Calculated properties

Formula & Symmetry & Case & Method & Remark & Result \\
\hline
orthorhombic BEuO$_{4}$Sr & Pnma, No. 62 & - & HSE06 hybrid DFT & - & calculated band gap 3.58 eV \\
monoclinic TeTi$_{2}$ & C2/m, No. 12 & - & r2SCAN meta-GGA & - & density of states at the Fermi level 0.62 per eV per atom \\
Tl3YI6 & C2 & - & r2SCAN shifted to the HSE06 gap with spin–orbit coupling & - & static refractive index n(0) 2.24; high-frequency dielectric constant 5.01; index of refraction n for 589 nm light 2.40; Δn(λ → ∞) 0.110; optical anisotropy Δn (589 nm) 0.149; Abbe number 9.3 \\
hexagonal GeNb$_{3}$S$_{6}$ & P6$_{3}$/mcm, No. 193 & neutral niobium vacancy (V$_\text{Nb}$), 2a position, fractional coordinates 0, 0, 0.25, niobium-rich environment & r2SCAN meta-GGA & - & energy of formation with atoms fixed at their unrelaxed positions 6.43 eV; ΔM$_{tot}$ 0.0 μB \\
2H-molybdenum disulfide & P6$_{3}$/mmc, No. 194 & chlorine-phosphorus pair (Cl$_\text{S}$–P$_\text{S}$) & HSE06 hybrid DFT & shallow levels aren't counted & max. stable charge state 0 e; most negative thermodynamically stable charge state -1 e \\
orthorhombic GePdSc & Pnma, No. 62 & - & r2SCAN meta-GGA & - & electric field gradient V$_{zz}$ at Sc -0.67 ×10²¹ V/m²; EFG asymmetry parameter η at the Sc site 0.92; absolute value of the nuclear quadrupole coupling constant of scandium 3.56 MHz; highest zero-field quadrupole resonance frequency of the Sc nuclei 0.695 MHz; electric field gradient V$_{zz}$ at Pd 3.01 ×10²¹ V/m²; EFG asymmetry parameter η at the Pd site 0.78 \\
NpCu4Al8 & I4/mmm & +4.5% biaxial strain in the (001) plane & r2SCAN meta-GGA & doubtful: the result may have an error that comes from the set-up or the analysis & maximum site-projected spin moment 3.851 μB \\
rhombohedral K$_{4}$La$_{3}$O$_{8}$Pu & R$\bar{3}$m, No. 166 & - & r2SCAN+U & - & Pu 6d orbital occupancy per atom 1.2; occupied Pu 6d band center relative to the valence band maximum -3.76 eV; Pu 5f orbital occupancy per atom 5.2; occupied Pu 5f band center relative to the valence band maximum -0.57 eV; O 2p orbital occupancy per atom 4.9; occupied O 2p band center relative to the valence band maximum -3.32 eV \\
triclinic Mo$_{2}$O$_{12}$P$_{3}$Sr & P$\bar{1}$, No. 2 & - & r2SCAN+U & - & spacing between the uppermost valence band and the next one of like spin 0.00 eV \\
VCo6Al5 & Cmmm & - & r2SCAN meta-GGA & - & plasma frequency 3.62 eV; square root of the mean-square Fermi velocity 4.08 ×10⁵ m/s; λ × ρ$_{0}$ 16.6 ×10⁻¹⁶ Ω m²; smallest principal plasma frequency 1.51 eV; plasma frequency along the direction where it is highest 4.44 eV; ρλ product along the best axis 11.8 ×10⁻¹⁶ Ω m² \\
orthorhombic Cd$_{3}$Se$_{4}$TeZn$_{2}$ & Imm2, No. 44 & - & r2SCAN+rVV10 & - & elastic stiffness C44 27.2 GPa; elastic stiffness C55 25.9 GPa; elastic stiffness C66 11.4 GPa \\
rhombohedral La$_{2}$RuZn$_{16}$ & R3m, No. 160 & - & r2SCAN meta-GGA & - & density of states at the Fermi level 0.40 per eV per atom \\